Calculations on C16H12CoN2O4 (Cc, monoclinic) with r2SCAN+rVV10 yield a single-crystal elastic constant C46 of -3.0 GPa.